Computed values

DFT-PBE predicts that RuNiAl₂ (space group Pmn2₁) has a volume of the conventional unit cell (8 atoms) of 112.3 Å³.
DFT-r2SCAN predicts that hafnium molybdate (HfMo₂O₈) (space group P4/nnc) has a unit-cell volume (22 atoms) of 326.9 Å³ and a volume per atom of 14.86 Å³.
DFT-r2SCAN predicts that CePdPtGe₂ (space group P4/nmm) has a volume of the unit cell (Z = 2) of 191.1 Å³.
DFT-PBEsol gives Mg₂LaPt₉ (space group R3̄m) a unit cell volume (hexagonal axes) of 632.5 Å³ and a number of atoms in the cell of 36.
DFT-PBEsol predicts that YB₂C₂ (space group P4/mbm) has a unit cell volume of 99.11 Å³, a number of atoms in the cell of 10 and a volume per atom of 9.911 Å³.
DFT-PBE predicts that Fe₄Mn₃Pt (space group P4/mmm) has a unit cell volume of 96.67 Å³ and a number of atoms in the cell of 8.
DFT-PBEsol gives CaAu₅Ge₂ (space group Immm) a volume of the unit cell (16 atoms) of 311.4 Å³.
DFT-r2SCAN gives RbCu₄S₃ (space group P4/mmm) a cell volume (Z = 1) of 143.7 Å³.